With r2SCAN meta-GGA, we obtain for the (010) surface of EuMoO4F (space group P21/c) (ending in O over O) a surface relaxation Δz of the outer O atoms (relative to the slab center, outward positive) of -0.09 Å. Calculations on Zr3In2Ga (space group P4/mmm) with DFT (PBEsol) yield an enthalpy of formation of -0.46 eV atom⁻¹. Calculations on Y2ScCu4Ge2Si2 (space group Immm) with r2SCAN meta-GGA yield an Y 4d electron count per atom (filled states) of 2.3, a normalized first moment of the occupied Y 4d projected density of states about EF of -2.94 eV, a Sc 3d electron count per atom (filled states) of 1.9, a normalized first moment of the occupied Sc 3d projected density of states about EF of -1.95 eV, a Cu 3d electron count per atom (filled states) of 9.7 and a normalized first moment of the occupied Cu 3d projected density of states about EF of -3.53 eV. Calculations on Pt2MnGa (space group P4/mmm) with r2SCAN meta-GGA yield a spectral reflectance R(λ) at 450 nm of 47 %, a spectral reflectance R(λ) at 550 nm of 45 %, a spectral reflectance R(λ) at 633 nm of 50 % and a spectral reflectance R(λ) at 650 nm of 53 %.